K2NiF4-type Ba2O4Ru (I4/mmm, no. 139) / PBEsol+DMFT at 600 K, paramagnetic / mass enhancement by DMFT: 2.60 / electronic heat capacity coefficient γ by DMFT, per formula unit: 25.2 mJ/(mol K²) / largest instantaneous local moment along one axis by DMFT: 1.86 μB / paramagnet's largest lasting local moment along one axis by DMFT: 1.22 μB / paramagnet's gap by DMFT: 0.0 eV